Calculated properties

Formula	Space group	System	Theory	Net moment [μB per atom]
Li3ScP2	P-3m1	-	r2SCAN	0.0
La2FePdGe4	Amm2	ferromagnetic (100) sheets with alternating magnetization	PBEsol	0.0
Zn3MnSe4	I-42m	-	r2SCAN	0.0
Zn2InPN4	Pmn21	-	r2SCAN	0.0